crystal, symmetry, case, theory, result
Nb3In0.75Bi0.25, Pm-3n, configurationally random alloy, DFT (r2SCAN), mean Nb–In NN distance 2.97 Å; mean Nb–Bi NN distance 3.01 Å
ScAg3Au, I4/m, configurationally random alloy, DFT (r2SCAN), mean Sc–Ag NN distance 2.94 Å; mean Sc–Au NN distance 2.88 Å; average Ag–Ag nearest-neighbor distance 2.92 Å; mean Ag–Au NN distance 2.94 Å; average Au–Au nearest-neighbor distance 2.98 Å
PdTe0.5Sb0.5, P6_3/mmc, configurationally random alloy, DFT (r2SCAN), mean Pd–Te NN distance 2.81 Å; mean Pd–Sb NN distance 2.77 Å
Mg0.875Ni0.125S, Fm-3m, configurationally random alloy, DFT (r2SCAN), mean Mg–S NN distance 2.59 Å; mean Ni–S NN distance 2.51 Å
In0.867Ru0.133Sb, F-43m, random alloy, r2SCAN+rVV10, mean In–Sb NN distance 2.83 Å; mean Ru–Sb NN distance 2.54 Å
W0.25Fe0.75, Im-3m, random alloy, DFT (r2SCAN), average W–W nearest-neighbor distance 2.62 Å; mean W–Fe NN distance 2.56 Å; average Fe–Fe nearest-neighbor distance 2.53 Å
Mo0.938Cr0.062Te2, P6_3/mmc, configurationally random alloy, r2SCAN+rVV10, mean Mo–Te NN distance 2.72 Å; mean Cr–Te NN distance 2.68 Å
Mo0.103W0.897S2, R3m, configurationally random alloy, r2SCAN+rVV10, mean Mo–S NN distance 2.41 Å; mean W–S NN distance 2.41 Å
Pb0.489Ca0.511Se, Fm-3m, random alloy, r2SCAN+rVV10, mean Pb–Se NN distance 3.06 Å; mean Ca–Se NN distance 2.98 Å
Mo0.25Ge0.75O2, P42/mnm, random alloy, r2SCAN+U, mean Mo–O NN distance 2.01 Å; mean Ge–O NN distance 1.90 Å
(Co0.25Rh0.75)2MnAl, Fm-3m, configurationally random alloy, DFT (r2SCAN), mean Co–Mn NN distance 2.52 Å; mean Co–Al NN distance 2.55 Å; mean Rh–Mn NN distance 2.59 Å; mean Rh–Al NN distance 2.58 Å